Calculated properties

At the DFT-PBEsol level, MgNiH3 in Pm-3m shows a total magnetic moment of 0.00 μB per formula unit. At the r2SCAN+U level, CsLiNpCl6 in P-31c shows a total magnetic moment of 3.00 μB per formula unit.